DFT results

Q: What does r²SCAN+SOC give for Ti3Cr2C2N3 in I4mm, no. 107 (remark: another spin order may be lower)?
A: The total magnetic moment is 5.09 μB/formula unit.